Co2Ni4Pd3 (C2/m) was studied in r2SCAN, where its V/N equals 12.2 Å³ per atom.
Within r2SCAN, infinite-layer SrCuO2 is found to have a rate of change of the top mode's frequency with pressure of 7.3 cm-1/GPa, a mode Grüneisen parameter γ(ω_max) of 1.68, a minimum Grüneisen coefficient of vibrational modes with wavenumbers of at least 50 cm-1 of 1.39 and a B of 118 GPa.
Ra2YNbO6 (Fm-3m) was studied in r2SCAN, where its mean atoms-in-molecules (AIM) charge on Ra equals 1.61 e, its mean atoms-in-molecules (AIM) charge on Y equals 2.21 e, its mean atoms-in-molecules (AIM) charge on Nb equals 2.85 e and its mean atoms-in-molecules (AIM) charge on O equals -1.38 e.
Within Boltzmann equation in r²SCAN+U, mullite-type BiMn2O5 (temperature: 300) is found to have an average frequency-normalised phonon broadening at 300 K from r2SCAN+U Boltzmann transport calculations of 1.45 % and a relative contribution of phonon coherences to the lattice thermal conductivity at 300 K (BTE, r2SCAN+U) of 8.81 %.
InI2F (Immm) was studied in HSE06, where its theoretical minimum direct energy gap equals 2.26 eV, its theoretical fundamental gap including spin–orbit effects equals 2.00 eV and its theoretical direct band gap with SOC equals 2.25 eV.
Within PBEsol, Mg2Zn3Se4Te (Imm2) (pressurized to 8 GPa) is found to have a wavenumber of the lowest-lying optical phonon at the Brillouin zone centre (negative if imaginary) of 12.68 cm-1, a one-third of the trace of the high-frequency dielectric tensor of 6.456 and a mean long-wavelength refractive index of 2.541.
SrTi2Ir2 (I4/mmm) was studied in r2SCAN, where its magnitude of the Ti quadrupole coupling constant equals 24.5 MHz and its highest pure quadrupole resonance frequency of titanium equals 5.26 MHz.
Within r²SCAN+rVV10 shifted to the HSE06 gap, cubic K3Sb (Fm-3m) is found to have a static refractive index n(0) of 2.53, an electronic dielectric constant of 6.38, a refractive index at a wavelength of 589 nm of 3.25, an optical absorption edge at 1 μm⁻¹ (direct transitions only) of 1.50 eV, a theoretical blueshift of the absorption onset from the bandgap of 0.03 eV and an optical absorption edge at 10 μm⁻¹ (direct transitions only) of 2.18 eV.
Within r²SCAN+rVV10, a (001)-oriented Ba2SnTe2S2 surface (P21/m) (Ba-terminated, with Te beneath) is found to have a theoretical surface gap of 0.98 eV.
a film of Pnnm iron diarsenide (001) on R-3 CaSnF6(01-12) was studied in r²SCAN+rVV10 with HSE06 band edges, where its valence-band edge of the film above that of the substrate equals 6.23 eV and its conduction-band edge of the film above that of the substrate equals -0.42 eV.
Within PBEsol, t-HfO2 (pressurized to 7.5 GPa) is found to have a wavenumber of the lowest-lying optical phonon at the Brillouin zone centre (negative if imaginary) of 112.8 cm-1.
Within r2SCAN, alpha-Cu(NO3)2 is found to have a splitting between the top valence band and the next same-spin band of 0.06 eV.
MgHgSn2O6 (R3) was studied in r2SCAN, where its formation energy per atom equals -1.78 eV atom⁻¹.
Within r2SCAN, SrNp(PO4)2 (Cmce) is found to have a conduction-band density-of-states effective mass of 11 m_e, a CB effective density of states at 300 K of 9.5e+20 cm^-3, an energy of the next same-spin conduction band above the lowest conduction band of 0.00 eV, an effective hole mass for density of states calculations of 29 m_e, a NV (300 K) of 3.8e+21 cm^-3 and a splitting between the top valence band and the next same-spin band of 0.00 eV.
Within r2SCAN, Mo5GeB2 (I4/mcm) is found to have a reflectance at a wavelength of 450 nm of 46 %, a reflectance at a wavelength of 550 nm of 52 %, a reflectance at a wavelength of 633 nm of 59 % and a reflectance at a wavelength of 650 nm of 61 %.
The Ag vacancy in Sr2YAg5S6 (C2/m) (Wyckoff 4i, at 0.35 0 0.04 in direct coordinates) was studied in HSE06, where its acceptor ionization energy (0/−1) equals 0.06 eV and its acceptor level (0/−1) below Ec equals 2.23 eV.